First-principles data

RhNiLaP₂ [P4/nmm] by r2SCAN => E_hull 30 meV atom⁻¹, cohesive energy per atom 5.29 eV/atom, electronic DOS g(EF) 0.47 per eV per atom, unrenormalised electronic heat capacity coefficient 5.55 mJ/(mol K²), crystallographic density Dx 7.34 g/cc
Sn₃Rh₅ [Pbam] by r2SCAN, harmonic, at constant volume => constant-volume heat capacity at 298 K (r2SCAN, harmonic approximation) 191.2 J/(mol K)
4H-SiC [P6₃mc] by r2SCAN => phonon entropy Sph(50 K) 0.2 J/(mol K), phonon entropy Sph(100 K) 1.4 J/(mol K), phonon entropy Sph(200 K) 7.8 J/(mol K), phonon entropy Sph(298 K) 16.2 J/(mol K), phonon entropy Sph(600 K) 40.4 J/(mol K), phonon entropy Sph(1000 K) 63.2 J/(mol K); vs measured: SiC (phase not stated): standard entropy = 3.97 cal/(mol K) (298 K)
Al₄Pd₂Y₅ [Pbam] by r2SCAN => E_hull 22 meV atom⁻¹, cohesive energy per atom 4.58 eV/atom, electronic DOS g(EF) 0.57 per eV per atom, unrenormalised electronic heat capacity coefficient 14.7 mJ/(mol K²), crystallographic density Dx 5.13 g/cc